Crystal	Theory	Remark	Result
L12 NbRh₃(111) deposited on rhombohedral MgB₉N(0001)	r²SCAN+rVV10	this method failed a lab check: work of separation	work per unit area to separate the interface into two free surfaces 5.59 J m⁻²
Fm-3m Pt(100) on Pm-3m HoMg(100)	r²SCAN+rVV10	-	work per unit area to separate the interface into two free surfaces 5.20 J m⁻²; shortest nearest-neighbour distance across the interface 2.51 Å; work function of Pt minus that of HoMg 2.79 eV